First-principles data

Formula; Space group; Functional; Energy above the convex hull [meV per atom]; Crystal binding energy relative to isolated atoms [eV/atom]; Electronic density of states at the Fermi level N(EF) [per eV per atom]; Sommerfeld parameter γ from the bare DOS at EF [mJ/(mol K²)]; Mass per unit volume [g/cm³]; Spin-orbit-corrected formation energy per atom [eV/atom]
Co1 Os1 P2 Rb1; I-4m2; r2SCAN; 0.0; 4.64; 0.31; 3.70; 6.51; -0.557